Within r²SCAN, TiAl2 [Cmmm] (-1% biaxial strain in the (100) plane) is found to have a maximum first-shell Al–neighbour separation r$_{max}$ of 2.855 Å and a strain component in the direction normal to (100) of 0.631 %.
Within HSE, Na2InUBr8 [P2/m] is found to have a maximum absolute local magnetic moment on U (atomic-sphere integration) of 2.74 μ_B.
Within r²SCAN, trigonal rubidium lithium zinc fluoride (Rb$_3$Li$_2$ZnF$_9$) [#164] is found to have an interband imaginary permittivity ε″ at 0.5 eV of 11, an interband imaginary permittivity ε″ at 0.75 eV of 4.5, an interband imaginary permittivity ε″ at 1 eV of 2.4, an interband imaginary permittivity ε″ at 1.25 eV of 3.5, an interband imaginary permittivity ε″ at 1.5 eV of 0.78 and an interband imaginary permittivity ε″ at 2 eV of 0.06.
Within r²SCAN, monoclinic La$_2$Ti$_2$SiO$_9$ [#12] is found to have an energy above the convex hull of 0.0 meV per atom, a cohesive energy of 6.91 eV/atom and a D$_{calc}$ of 5.18 g/cc.
Within r²SCAN, monoclinic Y$_4$PtBi intermetallic [#11] is found to have a ⟨q$_{Bader}$⟩(Y) of 1.25 e, a ⟨q$_{Bader}$⟩(Pt) of -3.04 e and a ⟨q$_{Bader}$⟩(Bi) of -1.97 e.
Within r²SCAN, trigonal lead bismuth osmium oxide (PbBiOsO$_6$) [#163] is found to have a first-neighbor distance r(Os–O) of 1.90 Å, a first-neighbor distance r(Bi–O) of 2.27 Å and a first-neighbor distance r(Pb–O) of 2.51 Å.
Within r²SCAN, PbCd2UO6 [R-3] is found to have an electron occupation of the 6s subshell per lead atom of 1.9, an occupied Pb 6s band centre relative to the VBM of -5.53 eV, an electron occupation of the 6p subshell per lead atom of 0.9, an occupied Pb 6p band centre relative to the VBM of -3.39 eV, an electron occupation of the 4d subshell per cadmium atom of 9.9 and an occupied Cd 4d band centre relative to the VBM of -7.17 eV.
Within r2SCAN+rVV10, SnSbTe [P-3m1] is found to have a formation energy per atom of -0.10 eV/atom.
orthorhombic YScIn$_2$ intermetallic [#47] was studied in r²SCAN, where its electron occupation of the 4d subshell per yttrium atom equals 2.2, its barycentre of the filled part of the Y 4d band referenced to the Fermi energy equals -1.88 eV, its electron occupation of the 3d subshell per scandium atom equals 1.8, its barycentre of the filled part of the Sc 3d band referenced to the Fermi energy equals -1.48 eV, its electron occupation of the 5s subshell per indium atom equals 1.1 and its barycentre of the filled part of the In 5s band referenced to the Fermi energy equals -5.90 eV.
GeSi7 [P-43m] (at 300 K) was studied in r²SCAN, where its cubic-to-harmonic force ratio in percent at classical thermal displacements equals 14, its percentage of the inverse lifetime of heat-carrying phonons due to four-phonon collisions equals 5 and its coherence contribution to lattice thermal conductivity in percent equals 0.00.
Within r2SCAN+U, triclinic manganese scandium vanadium oxide (MnSc$_2$VO$_6$) [#1] is found to have a 1D u$_{rms}$(Mn) at 298 K of 0.077 Å, a 1D u$_{rms}$(Sc) at 298 K of 0.068 Å, a 1D u$_{rms}$(V) at 298 K of 0.063 Å and a 1D u$_{rms}$(O) at 298 K of 0.076 Å.
Within r2SCAN with spin–orbit coupling, holes in Ca2TiO4 [I4/mmm] is found to have a Seebeck coefficient α for a doping density of 1e+18/cm³ at 300 K of 629 μV K⁻¹, a Seebeck coefficient α for a doping density of 1e+19/cm³ at 300 K of 431 μV K⁻¹, a Seebeck coefficient α for a doping density of 1e+20/cm³ at 300 K of 240 μV K⁻¹ and a Seebeck coefficient α for a doping density of 1e+21/cm³ at 300 K of 87 μV K⁻¹.
Within r²SCAN, monoclinic Ga$_3$AlN$_3$As [#6] (+2.4% (001) biaxial strain) is found to have a lowest optical phonon frequency at Γ (imaginary shown as negative) of 76.09 cm⁻¹.
Within r²SCAN, orthorhombic thallium gold sulfide (Tl$_2$Au$_4$S$_3$) [#59] is found to have a phonon cutoff frequency of 364 cm⁻¹, a mean phonon frequency of 136 cm⁻¹, a Θ$_D$ from the first moment of the phonon DOS of 261 K, a largest phonon DOS gap of 86 cm⁻¹, a zero-point energy correction of 25.3 meV per atom and a specific heat capacity at constant volume c$_V$ (T = 298 K) of 0.164 J/(g K).
orthorhombic Hf$_2$RuIr intermetallic [#63] was studied in r²SCAN, where its Hf 5d partial density of states at the Fermi level per eV per Hf atom equals 0.46, its Ru 4d partial density of states at the Fermi level per eV per Ru atom equals 0.31 and its Ir 5d partial density of states at the Fermi level per eV per Ir atom equals 0.23.
Ba3Pd2P2 [Immm] was studied in r2SCAN+rVV10, where its interband imaginary permittivity ε″ at 3 eV equals 9.3 and its interband imaginary permittivity ε″ at 5 eV equals 6.1.